Crystal & Space group & Method & Remark & Result \\
\hline
U2Rh2Sn & P4/mbm & r²SCAN & - & nearest-neighbour bond length d(U–Rh) 2.76 Å; nearest-neighbour bond length d(Rh–Sn) 2.95 Å \\
RbPtIrO$_{6}$ & P312, #149 & r²SCAN & - & electronic density of states N(E$_{F}$) with SO coupling 0.07 per eV per atom; cohesive energy with SOC 4.13 eV/atom \\
fresnoite-type Ba$_{2}$TiGe$_{2}$O$_{8}$ & P4bm, #100 & r²SCAN & - & largest linear electro-optic coefficient 6.13 pm/V; largest EO figure of merit n³r 36.1 pm/V; largest n³r divided by the dielectric constant along the field 2.05 pm/V \\
Rb2CeNd2Se6 & C2/m & r2SCAN+rVV10 & 4f levels left out & energy above the hull (EAH) 43 meV per atom; density ρ 4.70 g/cm3 \\